DFT results

When NiSiS (Pca21) is calculated with PBEsol, harmonic, at constant volume, the PBEsol harmonic phonon heat capacity CV at 298 K is 63.0 J/(mol K).
When Sc₄Sn₃ (I-43d) is calculated with PBEsol, harmonic, at constant volume, the PBEsol harmonic phonon heat capacity CV at 298 K is 165.9 J/(mol K).
We ran PBEsol, harmonic, at constant volume on YbIrH₃ (Pm-3m) (element: Ir) and found that its PBEsol harmonic phonon heat capacity CV at 298 K is 74.0 J/(mol K).
We ran PBEsol, harmonic, at constant volume on TaPtSi (Pnma) (element: Pt) and found that its PBEsol harmonic phonon heat capacity CV at 298 K is 67.8 J/(mol K).
When CsNaPO₃F (P2₁/m) is calculated with PBEsol, harmonic, at constant volume, the PBEsol harmonic phonon heat capacity CV at 298 K is 132.3 J/(mol K).
When Au₂TlPb₃ (P-4m2) is calculated with PBEsol, harmonic, at constant volume, the PBEsol harmonic phonon heat capacity CV at 298 K is 148.2 J/(mol K).
We ran PBEsol, harmonic, at constant volume on RbCdP (P6₃/mmc) (element: Rb) and found that its PBEsol harmonic phonon heat capacity CV at 298 K is 71.4 J/(mol K).
We ran PBEsol, harmonic, at constant volume on LaCoGe3 (I4mm) (element: La) and found that its PBEsol harmonic phonon heat capacity CV at 298 K is 117.5 J/(mol K).
When Li₂CoF₄ (C2/m) is calculated with PBEsol, harmonic, at constant volume, the PBEsol harmonic phonon heat capacity CV at 298 K is 145.6 J/(mol K).
We ran PBEsol, harmonic, at constant volume on Sc3CdO (Pm-3m) (element: Cd) and found that its PBEsol harmonic phonon heat capacity CV at 298 K is 110.5 J/(mol K).
We ran PBEsol, harmonic, at constant volume on HfGeTe (P4/nmm) (element: Te) and found that its PBEsol harmonic phonon heat capacity CV at 298 K is 71.7 J/(mol K).
When ThRhP (I4₁md) is calculated with PBEsol, harmonic, at constant volume, the PBEsol harmonic phonon heat capacity CV at 298 K is 69.9 J/(mol K).
When CaNi₂P₂ (I4/mmm) is calculated with PBEsol, harmonic, at constant volume, the PBEsol harmonic phonon heat capacity CV at 298 K is 111.0 J/(mol K).
When TaRuSb (F-43m) (element: Sb) is calculated with PBEsol, harmonic, at constant volume, the PBEsol harmonic phonon heat capacity CV at 298 K is 70.5 J/(mol K).
We ran PBEsol, harmonic, at constant volume on rhombohedral BaTiO₃ and found that its PBEsol harmonic phonon heat capacity CV at 298 K is 101.0 J/(mol K). In experiments on BaTiO3 (P4mm), the heat capacity is 102.5 J/(mol K) (298 K).
When La₂BiBr₂ (R-3m) is calculated with PBEsol, harmonic, at constant volume, the PBEsol harmonic phonon heat capacity CV at 298 K is 122.5 J/(mol K).
We ran PBEsol, harmonic, at constant volume on BaCa2Sb2 (P-3m1) and found that its PBEsol harmonic phonon heat capacity CV at 298 K is 121.0 J/(mol K).
When K₃PdC₂ (P-31m) is calculated with PBEsol, harmonic, at constant volume, the PBEsol harmonic phonon heat capacity CV at 298 K is 129.6 J/(mol K).
When BaMg₂As₂ (I4/mmm) (element: Ba) is calculated with PBEsol, harmonic, at constant volume, the PBEsol harmonic phonon heat capacity CV at 298 K is 117.0 J/(mol K).
We ran PBEsol, harmonic, at constant volume on Na₃Mg₂Cd₄P₅ (R-3m) and found that its PBEsol harmonic phonon heat capacity CV at 298 K is 326 J/(mol K).
We ran PBEsol, harmonic, at constant volume on Tm2CuNiO6 (R3) and found that its PBEsol harmonic phonon heat capacity CV at 298 K is 198 J/(mol K).
When Zr₂Cu₆P₅ (R-3m) is calculated with PBEsol, harmonic, at constant volume, the PBEsol harmonic phonon heat capacity CV at 298 K is 292 J/(mol K).
When RbAuBr₃Cl (Pc) is calculated with PBEsol, harmonic, at constant volume, the PBEsol harmonic phonon heat capacity CV at 298 K is 144.6 J/(mol K).
We ran PBEsol, harmonic, at constant volume on Pt₄Be₃ (P4/mmm) and found that its PBEsol harmonic phonon heat capacity CV at 298 K is 148.4 J/(mol K).
We ran PBEsol, harmonic, at constant volume on rhombohedral LaOF and found that its PBEsol harmonic phonon heat capacity CV at 298 K is 65.1 J/(mol K).
When ThTiO₄ (I4₁/a) is calculated with PBEsol, harmonic, at constant volume, the PBEsol harmonic phonon heat capacity CV at 298 K is 117.0 J/(mol K).
When BaPb₂F₆ (P-3m1) is calculated with PBEsol, harmonic, at constant volume, the PBEsol harmonic phonon heat capacity CV at 298 K is 211.5 J/(mol K).
When NaN₃ (I4/mcm) (element: Na) is calculated with PBEsol, harmonic, at constant volume, the PBEsol harmonic phonon heat capacity CV at 298 K is 71.6 J/(mol K). In the lab, NaN3 (R-3m) shows a heat capacity of 76.6 J/(mol K) (298 K).
We ran PBEsol, harmonic, at constant volume on ScAuSi (P-6m2) (element: Au) and found that its PBEsol harmonic phonon heat capacity CV at 298 K is 68.4 J/(mol K).
We ran PBEsol, harmonic, at constant volume on YCoAl₅ (P4/mmm) (element: Al) and found that its PBEsol harmonic phonon heat capacity CV at 298 K is 155.4 J/(mol K).
When Tc₆CoGe (P-6m2) is calculated with PBEsol, harmonic, at constant volume, the PBEsol harmonic phonon heat capacity CV at 298 K is 185.6 J/(mol K).
We ran PBEsol, harmonic, at constant volume on Li₂ZrN₂ (P-3m1) and found that its PBEsol harmonic phonon heat capacity CV at 298 K is 89.0 J/(mol K).